Computed values

With PBEsol, we obtain for a neutral Nb-on-Mo antisite (site 1 of 5) in Nb3Mo5CN7 (Pm) (32-atom cell, from the pure elements) an energy of formation of -1.3 eV.

With r²SCAN+U, we obtain for a neutral P monovacancy (V_P) in AlMoO9P2 (P4/ncc) (P-rich chemical potentials) an energy of formation of 10.9 eV.

Calculations on a neutral O monovacancy (V_O) (next to 2 Ir and 4 Li) in IrLi3O4 (P-1) (32 atoms per supercell, pure elements as reference) with PBEsol yield an energy of formation of 3.1 eV.

With r²SCAN, we obtain for a neutral Ti-on-In antisite in Ti4ZnInN2 (P-6m2) (32-atom cell, from the pure elements) an energy of formation of 0.6 eV.